Task: estimate the r²SCAN+rVV10 result for C26H24CoN10O4S4 (P-1).
Answer: cell volume per atom 10 A^3/atom

Q: What does DFT (r2SCAN) give for MgIn2O4 (P4122) (at T = 300 K)?
A: The cubic anharmonic force as a percentage of the harmonic force at classical thermal displacements is 17, the 100 × τ_4ph⁻¹/τ_total⁻¹ for heat-carrying modes is 3 and the 100 × κC/(κP + κC) is 2.